Computed values

| compound | symmetry | method | result |
|---|---|---|---|
| Nb4Ni4SiGe3 | I4mm | r²SCAN | volume of the conventional unit cell (24 atoms) 337.4 Å³ |
| CdSiAs2 | R3m | MACE-MPA-0 (machine-learned potential) | unit-cell volume (hexagonal axes) 314.7 Å³; number of formula units Z 3 |
| WMoSiGe3 | Amm2 | PBEsol | cell volume 174.0 Å³; number of formula units Z 2 |
| AgZn | P4/mmm | PBE | volume of the unit cell 32.22 Å³; number of atoms in the cell 2 |
| intermetallic ScTi2Ru3 | P4/mmm | r2SCAN+SOC | volume of the unit cell (6 atoms) 90.17 Å³; volume per atom 15.03 Å³ |
| Li3Hg2In3Se8 (lithium mercury indium selenide) | P-4 | PBEsol | volume of the conventional unit cell (16 atoms) 424.6 Å³ |
| ThNCl (thorium nitride chloride) | P4/nmm | HSE06 | unit-cell volume (Z = 2) 116.2 Å³ |
| KLaW2O8 | C2/m | HSE06 | volume of the unit cell 691.7 Å³; number of formula units Z 4; volume per atom 14.41 Å³ |
| α-zirconium | P6_3/mmc | r²SCAN | cell volume (2 atoms) 47.02 Å³; volume per atom 23.51 Å³ |
| zinc-blende SiGe | F-43m | r²SCAN | cell volume (8 atoms) 170.6 Å³; volume per atom 21.32 Å³ |
| Cs2NaAlH6 | Fm-3m | r²SCAN | cell volume 634.4 Å³; number of formula units Z 4; volume per atom 15.86 Å³ |
| Sn2Nb2O7 | C2/m | optPBE-vdW | unit-cell volume (22 atoms) 328.8 Å³ |